First-principles data

As4 Os1 Si4 [P1], 189Os Mössbauer spectroscopy / r2SCAN meta-GGA / Os isomer shift relative to a ¹⁸⁹Ir source 0.31 mm/s
Cu1 Ni2 Zr2 [Immm] / r2SCAN meta-GGA / colour parameter L* 79 / CIELAB a* 0.00 / CIELAB b* 0.00 / C* value in CIELAB color space 0.00
rhombohedral Ti$_{5}$Al$_{2}$C$_{3}$ (0001)/cubic La (100) / r2SCAN+rVV10 / ideal work of separation 2.32 J m⁻² / shortest distance across the interface 2.66 Å / Φ(film) − Φ(substrate) 1.95 eV
Hf2ZrNi4Sb4 [I-42m], holes / r2SCAN with spin–orbit coupling (remark: The undoped crystal's own electrons and holes change the coefficient by 10 μV/K or more up to 10¹⁸ per cm³ at 600 K and up to 10¹⁹ at 900 K, and the second set's often at heavier doping and lower temperature too. Those values, of which some even have their sign reversed, hang on the gap, and on giving electrons and holes the same relaxation time. HSE06 gives these bands a gap of 0.87 eV) / thermopower S with 1e+18 carriers/cm³ at room temperature 629 uV/K / thermopower S with 1e+19 carriers/cm³ at room temperature 431 uV/K / thermopower S with 1e+20 carriers/cm³ at room temperature 241 uV/K / thermopower S with 1e+21 carriers/cm³ at room temperature 86 uV/K
AgSbF7 [Pnma] / r2SCAN meta-GGA / magnetic moment 0.00 μB/atom
Cr8 Mn1 Se16 Zn3 [R3m] / r2SCAN meta-GGA / magnetic moment 1.04 μB/atom
Ag1 Co1 Zr2 [P4/mmm] / r2SCAN meta-GGA / absolute value of eQV_zz/h at the cobalt nucleus 4.17 MHz / max. NQR freq. (Co) 0.894 MHz / electric field gradient (EFG) V$_{zz}$ at silver nuclei -1.70 ×10²¹ V/m² / quadrupole asymmetry parameter for silver 0.01
Co1 Nb1 O4(001) surface [C2/m], outermost layer 2 O, subsurface Co, from the bulk band edges / HSE06 hybrid DFT / E$_{vac}$ − E$_{CBM}$ 4.68 eV